Calculated properties

We ran r2SCAN meta-GGA on RuRhAgAl in F-43m, #216 and found that its volume of the unit cell is 230.9 Å³ and its number of atoms in the cell is 16.